First-principles data

SnS2 (tin disulfide) (#141)
functional: HSE
calculated Eg: 1.55 eV
expt.: SnS2 (P-3m1): band gap 2.2 eV (n-type)

Li2PtSi (P63/mmc)
functional: r²SCAN
calculated Eg: 0.00 eV

CuAlSiSe4 (P222)
functional: HSEsol
calculated Eg: 1.91 eV

3C-silicon carbide
functional: MS2
calculated Eg: 1.67 eV
expt.: band gap 2.4 eV (3C, indirect, low temperature)

BaBiO2I (#63)
functional: HSE
calculated Eg: 4.00 eV

Ba3ZrSn2O9 (#164)
functional: LAK
calculated Eg: 3.96 eV

LiBSiO4 (I-4), +1.6% biaxial strain in the (001) plane, other dimensions held
functional: HSE06@PBE
calculated Eg: 8.27 eV

ScAu2Zn (#225)
functional: r²SCAN
calculated Eg: 0.00 eV

In2GaN3 (P-3m1), +1% biaxial strain in the (0001) plane
functional: GGA-PBEsol
calculated Eg: 0.34 eV

ZnP2 (Pna21)
functional: r2SCANh
calculated Eg: 2.19 eV
expt.: ZnP2 (β): band gap 1.6 eV (single crystal, direct, forbidden transition, E perpendicular to c, optical absorption)

Rb2NbO3F (I4mm)
functional: r²SCAN
calculated Eg: 2.06 eV

PbZnI4 (R-3m)
functional: LDA
calculated Eg: 1.21 eV